Computed values

Formula & Symmetry & Method & Result \\
\hline
K2ZnSe2 & Ibam & PET-OMat-S (machine-learned potential) & VRH shear modulus G 10.19 GPa; isotropic Young's modulus in the Voigt–Reuss–Hill (VRH) scheme 26.28 GPa; ν$_{H}$ 0.289; aggregate compressional wave velocity V$_{P}$ 3.240 km/s; polycrystalline shear wave velocity 1.764 km/s; Debye temperature derived from elastic moduli 187.4 K \\
HgPb$_{3}$Te$_{4}$ & P4/mmm & PET-MAD-S 1.6 (machine-learned potential) & VRH shear modulus G 19.01 GPa; isotropic Young's modulus in the Voigt–Reuss–Hill (VRH) scheme 49.10 GPa; second-order elastic constant C$_{11}$ 65.58 GPa; second-order elastic constant C$_{12}$ 39.55 GPa; second-order elastic constant C$_{13}$ 16.58 GPa; second-order elastic constant C$_{33}$ 77.25 GPa \\